Crystal & Space group & Method & Remark & Total magnetic moment [μB per formula unit] \\
\hline
HfVZn2 & P4/nmm & r2SCAN meta-GGA & - & 0.93 \\
HgMoSe2 & P-6m2 & r2SCAN+rVV10 & - & 0.00 \\
corundum V2O3 & - & MGGAC & other calculations of this phase find no net moment & 4.00 \\
Ta2Ni3S8 & Pbam & r2SCAN meta-GGA & - & 0.00 \\
FeNi5Au2N2 & I4/mmm & HSE06 hybrid DFT & another spin order may be lower & 5.55 \\
NiPtSi2 & Pmc21 & r2SCAN meta-GGA & - & 0.00 \\
Zr4CoNi & I422 & r2SCAN meta-GGA & - & 0.00 \\
CrMnFe2 & P4mm & r2SCAN meta-GGA & - & 5.47 \\
Sc3TiC2 & P-4m2 & r2SCAN meta-GGA & - & 0.00 \\
Zn3Te2Se & Cc & r2SCAN+rVV10 & - & 0.00 \\
half-Heusler LaPdBi & - & r2SCAN meta-GGA & - & 0.00 \\
TlBiO2 & C2/c & HSE06+D3 & - & 0.00 \\